DFT results

cubic FeH6Sr2 in Fm-3m, No. 225 | r²SCAN | average phonon frequency of the Sr atoms 127 cm^-1 | average phonon frequency of the Fe atoms 248 cm^-1 | average phonon frequency of the H atoms 1071 cm^-1
tetragonal CaRbSb in P4/nmm, No. 129 | r2SCAN+rVV10 | average phonon frequency of the Rb atoms 58 cm^-1 | average phonon frequency of the Ca atoms 168 cm^-1 | average phonon frequency of the Sb atoms 88 cm^-1
tetragonal AlHf2 in I4/mcm, No. 140 | r²SCAN | average phonon frequency of the Hf atoms 103 cm^-1 | average phonon frequency of the Al atoms 298 cm^-1
orthorhombic HgNaO4P in Cmcm, No. 63 | r²SCAN | average phonon frequency of the Na atoms 196 cm^-1 | average phonon frequency of the Hg atoms 85 cm^-1 | average phonon frequency of the P atoms 617 cm^-1 | average phonon frequency of the O atoms 481 cm^-1
monoclinic Cs2IrO12Te3 in C2/m, No. 12 | r²SCAN | centroid of the phonon DOS 351 cm^-1 | Debye characteristic temperature from the first moment of the phonon spectrum 673 K | width of the widest forbidden frequency range between phonon bands 31 cm^-1 | zero-point energy (ZPE) 65.3 meV/atom | constant-volume specific heat (Cv, 298 K) 0.332 kJ/(kg K)
trigonal CaGaIrO6 in P-31c, No. 163 | r²SCAN | average phonon frequency of the Ca atoms 190 cm^-1 | average phonon frequency of the Ga atoms 200 cm^-1 | average phonon frequency of the Ir atoms 193 cm^-1 | average phonon frequency of the O atoms 432 cm^-1
HgZnTe2 in I-42d | r2SCAN+rVV10 | average phonon frequency of the Hg atoms 60 cm^-1 | average phonon frequency of the Zn atoms 137 cm^-1 | average phonon frequency of the Te atoms 114 cm^-1
orthorhombic HfO8S2 in Pnma, No. 62 | r²SCAN | average phonon frequency of the Hf atoms 155 cm^-1 | average phonon frequency of the S atoms 710 cm^-1 | average phonon frequency of the O atoms 527 cm^-1
tetragonal BaLa2MnS5 in I4/mcm, No. 140 | r²SCAN | average phonon frequency of the Ba atoms 69 cm^-1 | average phonon frequency of the La atoms 107 cm^-1 | average phonon frequency of the Mn atoms 186 cm^-1 | average phonon frequency of the S atoms 203 cm^-1
Ba3MgMo2O9 in C2 | r2SCAN+U | average phonon frequency of the Ba atoms 110 cm^-1 | average phonon frequency of the Mg atoms 299 cm^-1 | average phonon frequency of the Mo atoms 260 cm^-1 | average phonon frequency of the O atoms 394 cm^-1
rhombohedral BaMgO8S2 in R-3, No. 148 | r²SCAN | average phonon frequency of the Ba atoms 89 cm^-1 | average phonon frequency of the Mg atoms 304 cm^-1 | average phonon frequency of the S atoms 693 cm^-1 | average phonon frequency of the O atoms 516 cm^-1
triclinic As6Ba2O11 in P1, No. 1 | r²SCAN | average phonon frequency of the Ba atoms 90 cm^-1 | average phonon frequency of the As atoms 225 cm^-1 | average phonon frequency of the O atoms 412 cm^-1
triclinic GeK2Se3 in P-1, No. 2 | r2SCAN+rVV10 | average phonon frequency of the K atoms 103 cm^-1 | average phonon frequency of the Ge atoms 201 cm^-1 | average phonon frequency of the Se atoms 122 cm^-1
Lu4Hf3O12 in P-1 | r²SCAN | average phonon frequency of the Lu atoms 139 cm^-1 | average phonon frequency of the Hf atoms 163 cm^-1 | average phonon frequency of the O atoms 444 cm^-1
Eu2MnSi2O7 in P-421m | r2SCAN+U | average phonon frequency of the Eu atoms 92 cm^-1 | average phonon frequency of the Mn atoms 206 cm^-1 | average phonon frequency of the Si atoms 581 cm^-1 | average phonon frequency of the O atoms 461 cm^-1
trigonal Al2Mg2S3Te2 in P-3m1, No. 164 | r2SCAN+rVV10 | average phonon frequency of the Mg atoms 198 cm^-1 | average phonon frequency of the Al atoms 310 cm^-1 | average phonon frequency of the Te atoms 112 cm^-1 | average phonon frequency of the S atoms 221 cm^-1
trigonal BaF6MgV in P-31c, No. 163 | r2SCAN+U | average phonon frequency of the Ba atoms 96 cm^-1 | average phonon frequency of the Mg atoms 349 cm^-1 | average phonon frequency of the V atoms 262 cm^-1 | average phonon frequency of the F atoms 272 cm^-1
tetragonal CaFS2Sc in P4/nmm, No. 129 | r²SCAN | average phonon frequency of the Ca atoms 205 cm^-1 | average phonon frequency of the Sc atoms 200 cm^-1 | average phonon frequency of the S atoms 222 cm^-1 | average phonon frequency of the F atoms 291 cm^-1
Zr3N4 in R-3m | r²SCAN | average phonon frequency of the Zr atoms 200 cm^-1 | average phonon frequency of the N atoms 498 cm^-1
hexagonal C6Mn2Tb3 in P63/m, No. 176 | r²SCAN | average phonon frequency of the Tb atoms 118 cm^-1 | average phonon frequency of the Mn atoms 259 cm^-1 | average phonon frequency of the C atoms 595 cm^-1
trigonal Ag3Mg2O6Sb in P3112, No. 151 | r²SCAN | average phonon frequency of the Ag atoms 116 cm^-1 | average phonon frequency of the Mg atoms 329 cm^-1 | average phonon frequency of the Sb atoms 240 cm^-1 | average phonon frequency of the O atoms 464 cm^-1
orthorhombic Nb2Ni4O9 in Pbcn, No. 60 | r2SCAN+U | average phonon frequency of the Ni atoms 222 cm^-1 | average phonon frequency of the Nb atoms 255 cm^-1 | average phonon frequency of the O atoms 445 cm^-1
rhombohedral Cr2H6In3O14Rb in R-3m, No. 166 | r²SCAN | average phonon frequency of the Rb atoms 88 cm^-1 | average phonon frequency of the In atoms 164 cm^-1 | average phonon frequency of the Cr atoms 446 cm^-1 | average phonon frequency of the O atoms 426 cm^-1 | average phonon frequency of the H atoms 1648 cm^-1
cubic CsF6Ni2 in Fd-3m, No. 227 | r2SCAN+U | average phonon frequency of the Cs atoms 50 cm^-1 | average phonon frequency of the Ni atoms 283 cm^-1 | average phonon frequency of the F atoms 268 cm^-1